the free ion's multiplets run on orthorhombic LaGd2Al4 (No. 71) finished: free f ion's effective moment at 300 K = 7.9 μB
the free ion's multiplets run on YbNi2Sn (Fm-3m) finished: free f ion's effective moment at 300 K = 4.5 μB